[DFT (r2SCAN)] YScAs2 (P4/mmm): states at the Fermi level = 0.086 per eV per atom
[DFT (r2SCAN)] Y2Sn3Sb (I41/amd): states at the Fermi level = 0.35 per eV per atom